Simulation summary

SiP (Pm) by DFT-r2SCAN → cell volume V 176.6 Å³, number of formula units Z 4
Ga3AlSb4 (P-43m) by DFT-HSE06 → cell volume V (8 atoms) 232.2 Å³, volume per atom 29.02 Å³
NbRu₂Al (P4/mmm) by DFT-r2SCAN → cell volume V (4 atoms) 58.36 Å³, volume per atom 14.59 Å³
ScGaY₂N₄ (Pm) by DFT-PBEsol → cell volume V 119.6 Å³, number of formula units Z 1
V₁₀NiSnSb₄ (I422) by DFT-PBE → cell volume V 507.5 Å³, number of atoms in the cell 32
Sr₂RuO₅ (C2/m) by DFT-r2SCAN → cell volume V (Z = 4) 421.1 Å³
RbCu₂As₄ (Cmce) by r2SCAN+rVV10 → cell volume V 622.7 Å³, number of formula units Z 4, volume per atom 22.24 Å³
Ag2TeS3 (P-1) by r2SCAN+rVV10 → cell volume V (12 atoms) 247.4 Å³, volume per atom 20.62 Å³
Ca₂Ge (Pnma) by HSEsol → cell volume V 327.8 Å³, number of atoms in the cell 12
wurtzite CdO by PET-OMat-S (machine-learned potential) → cell volume V 68.31 Å³, number of formula units Z 2
CaLaPt₂Zn₄ (Amm2) by DFT-r2SCAN → cell volume V (Z = 2) 312.5 Å³, volume per atom 19.53 Å³
Cr₄Al₁₁ (P-1) by DFT-r2SCAN → cell volume V (15 atoms) 222.2 Å³
Bi₂Mg₄O₉ (Pbcn) by DFT-r2SCAN → cell volume V 696.0 Å³, number of atoms in the cell 60, volume per atom 11.60 Å³
SnSb₂Te₄ (R-3m) by rev-vdW-DF2 → cell volume V (hexagonal axes) 685.4 Å³, number of atoms in the cell 21
ZrMo₂S₈ (P-3m1) by r2SCAN+D3(BJ) → cell volume V 276.8 Å³, number of formula units Z 1
CdNb₂O₆ (Amm2) by PET-OMAD-S+D3(BJ) (machine-learned potential) → cell volume V (18 atoms) 341.1 Å³
MgCoSi₂O₆ orthopyroxene by r2SCAN+U → cell volume V 840.0 Å³, number of formula units Z 8
Bi₃AsSe₂ (C2/c) by r2SCAN+rVV10 → cell volume V (Z = 4) 656.2 Å³
ZrSiC₂ (R3m) by DFT-PBEsol → cell volume V (hexagonal axes) 157.8 Å³, number of formula units Z 3
Sc₂IrAuGa₄ (Amm2) by DFT-r2SCAN → cell volume V 273.3 Å³, number of formula units Z 2
ordered Ta₀.₅Nb₀.₅As₂ (P1) by DFT-PBEsol → cell volume V 106.1 Å³, number of atoms in the cell 6
Y₅RuCu₄ (P4/mmm) by DFT-PBEsol → cell volume V (10 atoms) 198.6 Å³
Pt3Ni4Cu (I4/mmm) by EAM (force field) → cell volume V 193.5 Å³, number of atoms in the cell 16
LaPtSn (F-43m) by DFT-r2SCAN → cell volume V 323.5 Å³, number of atoms in the cell 12